First-principles data

## IrB (iridium monoboride) (P6<sub>3</sub>/mmc, No. 194)
DFT-r2SCAN results
cell volume (Z = 2): 41.68 Å³

## PbZn3TeSe3 (Pm)
DFT-HSE06 results
unit-cell volume (8 atoms): 219.4 Å³

## AlInGa2P3As (Ima2)
GFN1-xTB (tight binding) results
unit-cell volume: 735.0 Å³
number of formula units Z: 4

## NdCrB4 (Pbam)
DFT-r2SCAN results
cell volume: 253.0 Å³
number of formula units Z: 4

## ZrSnTe4 (Cmc21)
r2SCAN+D3(BJ) results
unit cell volume (24 atoms): 765.9 Å³

## In<sub>2</sub>Al<sub>2</sub>GaP<sub>4</sub>As (Imm2, No. 44)
BEEF-vdW results
volume of the conventional unit cell: 471.5 Å³
number of atoms in the cell: 20
volume per atom: 23.58 Å³

## Pd<sub>5</sub>Al<sub>2</sub> (C2/c, No. 15)
PET-MAD-S 1.6 (machine-learned potential) results
unit cell volume: 410.5 Å³
number of formula units Z: 4

## ramsdellite titanium dioxide
DFT-HSE06 results
conventional cell volume (Z = 4): 136.3 Å³
volume per atom: 11.36 Å³